We ran PET-MAD, on structures that it relaxed and DFT didn't on the (010) surface plane of Fe3NiP2 (iron nickel phosphide) (Pmc2_1) (remark: on (010), with the saddle 0.20 eV below the gas) and found that its H2O dissociation barrier starting from the gas-phase molecule, with energies and relaxed structures from a machine-learned interatomic potential is 0.00 eV.